Calculations on BaCaPF (P4/nmm) with hybrid DFT (HSE06) yield a computed minimum direct energy gap of 2.545 eV.
Calculations on CdHg3Se3Te (R3m) with vdW-DF2 yield an elastic stiffness constant C44 of 7.19 GPa, a Poisson's ratio (Hill) of 0.382, a longitudinal wave speed c_L in a polycrystal of 2.643 km/s, an isotropic aggregate V_S of 1.156 km/s and a Debye temperature derived from elastic moduli of 119.0 K.
Calculations on La3AlO6 (Cmc21) with r2SCAN+U yield a mass per unit volume of 5.76 g cm⁻³ and an energy relative to competing phases of 23 meV per atom.
Calculations on neutral interstitial H (H_i) in Pd7Ni (Fm-3m) (32-atom supercell) with r2SCAN+rVV10 (remark: doubtful) yield a total magnetization of the cell of 12.79 Bohr magnetons.
Calculations on electrons in hexagonal Dy(OH)3 (P63/m) with hybrid DFT (HSE06) yield a Seebeck coefficient S at T = 600 K and doping concentration 1e+18 cm⁻³ of -510 μV/K, a Seebeck coefficient S at T = 600 K and doping concentration 1e+19 cm⁻³ of -314 μV/K and a Seebeck coefficient S at T = 600 K and doping concentration 1e+20 cm⁻³ of -137 μV/K.
With r2SCAN + spin-orbit coupling, we obtain for hole carriers in BaSrZr2O6 (Cmmm) a Seebeck coefficient S at room temperature and doping concentration 1e+18 cm⁻³ of 673 μV/K, a Seebeck coefficient S at room temperature and doping concentration 1e+19 cm⁻³ of 476 μV/K, a Seebeck coefficient S at room temperature and doping concentration 1e+20 cm⁻³ of 290 μV/K and a Seebeck coefficient S at room temperature and doping concentration 1e+21 cm⁻³ of 141 μV/K.
Calculations on Ca2Pd3AuGa4 (P-4m2) with DFT (r2SCAN) yield a Bader volume averaged over Ca sites of 14.2 Å3, a Bader volume averaged over Pd sites of 23.7 Å3, a Bader volume averaged over Au sites of 24.9 Å3 and a Bader volume averaged over Ga sites of 17.0 Å3.
With DFT (r2SCAN), we obtain for NbV6Sn6 (P6/mmm) a θ_CW of -583 K.
With r2SCAN+rVV10 shifted to the HSE06 gap, we obtain for C32H22Cl2N2O4Pd (P-1) a n(0) of 1.89, an ε_∞ of 3.56, a RI at 589 nm of 1.97, a birefringence Δn at long wavelengths of 0.393, an optical anisotropy Δn (589 nm) of 0.470 and a reciprocal dispersive power of 13.
With r2SCAN+U, we obtain for Ba2Co2PaO6 (R-3m) a density of states effective mass for electrons of 7.0 mₑ, a conduction-band effective DOS at room temperature of 4.6e+20 per cm³, an energy offset of the next same-spin conduction band of 0.01 eV, an effective hole mass of 7.3 mₑ, a m_dh* of 12 mₑ and a hole effective density of states (Nv) at room temperature of 1e+21 per cm³.
With r2SCAN+U, we obtain for FeAlF6 (R-3) a root-mean-square displacement of Fe along one axis at 298 K of 0.068 angstrom, a root-mean-square displacement of Al along one axis at 298 K of 0.069 angstrom and a root-mean-square displacement of F along one axis at 298 K of 0.097 angstrom.
With PET-MAD-S 1.6 (machine-learned potential), we obtain for Ca2Au2AsP (P3m1) (+3.6% shear, axes [0001] and [11-20]) (remark: doubtful; without LO-TO splitting) a highest optical phonon frequency at Γ of 218 cm-1.
Calculations on AlB2-type MnB2 (P6/mmm) with DFT (r2SCAN) yield an ω_p of 2.61 eV, a Fermi velocity v_F (rms) of 5.35 ×10⁵ m/s, a resistivity–mean free path product (ρλ) of 39.5 ×10⁻¹⁶ Ω m², a smallest principal plasma frequency of 2.60 eV, a maximum plasma energy ħω_p of 2.62 eV and a best-axis ρλ of 38.7 ×10⁻¹⁶ Ω m².
Calculations on a disordered solid solution of HgxMg1−xS (x = 0.891) (F-43m) with r2SCAN+rVV10 yield a mixing enthalpy ΔH_mix of 3.5 meV per atom, a regular-solution coefficient of the mixing energy of 0.072 eV per shared site, a mass per unit volume of 7.02 g cm⁻³ and a departure of the cell volume from Vegard's law (positive if larger) of -0.1 %.
With r2SCAN+rVV10 shifted to the HSE06 gap, we obtain for RbMgAuTe2 (Cmme) an index of refraction along a at a wavelength of 589 nm of 2.50, a n_b(589 nm) of 2.62 and a refractive index along the c axis at 589 nm of 2.63.
With DFT (r2SCAN), we obtain for RhPt2Zn4 (I4/mmm) a reflectance at 450 nm of 56 %, a reflectance at 550 nm of 57 %, a reflectance at 633 nm of 60 % and a reflectance at 650 nm of 60 %.